First-principles data

1. NiSi9 (R-3m): r2SCAN meta-GGA unit cell volume (hexagonal axes, Z = 6) 1105 Å³